Computed values

Compound & Space group & Case & Method & Remark & Result \\
\hline
AgAlSnSe$_{4}$ & I$\bar{4}$ & - & r²SCAN+rVV10 & - & net spin moment 0.0 μ_B/atom \\
LaYPt4Sn2 & P-6m2 & - & r2SCAN & - & elastic constant C$_{11}$ 208 GPa; elastic constant C$_{12}$ 122 GPa; elastic constant C$_{13}$ 84.2 GPa; elastic constant C$_{33}$ 152 GPa; elastic constant C$_{44}$ 46.0 GPa \\
Pt$_{5}$Au$_{4}$(100) surface & I4/mmm & 8.5-Å-thick slab & r2SCAN & - & surface energy γ 1.8 J m-2 \\
MgFeF$_{6}$ & R$\bar{3}$ & +2.4% equibiaxial strain in (0001), other strain components zero & PET-OMat-S (machine-learned potential) & - & lowest q = 0 optical phonon frequency ν$_{opt}$ (minus sign if imaginary) 88.90 cm^-1 \\
ordered CuInTe$_{0.5}$S$_{1.5}$ & C2 & - & r²SCAN+rVV10 & - & bulk modulus K 69 GPa \\
Rb2KRhF6 & I4/m & - & r2SCAN & - & Rb 4p orbital occupancy per atom 6.0; mean energy of the filled rubidium 4p states measured from the valence band edge -9.80 eV; K 3p orbital occupancy per atom 6.0; mean energy of the filled potassium 3p states measured from the valence band edge -12.01 eV; Rh 4d orbital occupancy per atom 7.1; mean energy of the filled rhodium 4d states measured from the valence band edge -1.77 eV \\
FeN(110) surface & P4$_{2}$/mnm & - & r2SCAN & - & surface energy γ 2.0 J m-2 \\
Ca$_{2}$ScPd$_{4}$Sn$_{3}$ & P$\bar{4}$m2 & - & r2SCAN & - & zz component of the Ca electric-field-gradient tensor in its principal axis system 0.85 ×10²¹ V/m²; electric field gradient asymmetry η at the calcium nucleus 0.87; unsigned quadrupole coupling constant (QCC) of Ca 0.836 MHz; Ca NQR frequency ν$_{NQR}$ (highest line) 0.165 MHz; zz component of the Sc electric-field-gradient tensor in its principal axis system 2.92 ×10²¹ V/m²; electric field gradient asymmetry η at the scandium nucleus 0.00 \\
ordered ZnP$_{0.5}$SbAs$_{0.5}$ & Cc & - & PET-OMAD-S (machine-learned potential) & - & polycrystalline transverse sound velocity 2.016 km s⁻¹; Debye temperature (elastic) 230.5 K \\
CuS$_{3}$O$_{9}$ & Cc & - & r2SCAN & - & modulus of rigidity 12.2 GPa; Young's modulus E 33.0 GPa; lateral contraction ratio ν 0.35; crystal density 2.85 g/cm³; bulk modulus under hydrostatic loading 35.8 GPa; universal anisotropy 2.4 \\
CsTlCl$_{3}$ & I4/m & - & r²SCAN+rVV10 & - & ΔE$_{f}$ -1.6 eV/atom \\
CaY2Au2 & P4/mbm & - & r2SCAN & - & Y 4d orbital occupancy per atom 2.2; E$_{F}$-referenced center of mass of the occupied Y 4d partial DOS -2.08 eV; Au 5d orbital occupancy per atom 9.6; E$_{F}$-referenced center of mass of the occupied Au 5d partial DOS -5.06 eV \\
PdZn$_{4}$ & Immm & - & PET-OMAD-S (machine-learned potential) & without LO-TO splitting & maximum zone-center phonon frequency (no LO-TO splitting) 198 cm^-1 \\
Ba$_{4}$Ti$_{3}$O$_{10}$ & I4/mmm & - & r2SCAN & - & formation energy relative to the convex hull 7 meV atom⁻¹; E$_{coh}$ per atom 6.33 eV/atom; crystal density 6.03 g/cm³ \\
BiCuF$_{8}$ & C2/m & - & HSE06+D3 & - & calculated E$_{gap}$ with SO coupling 2.82 eV; crystal density 5.14 g/cm³; decomposition energy ΔE$_{d}$ (compound minus competing phases) 103 meV atom⁻¹ \\
Ca$_{5}$AgZn$_{2}$ & I4/mcm & - & r2SCAN & - & atomic volume 29 Å^3/atom \\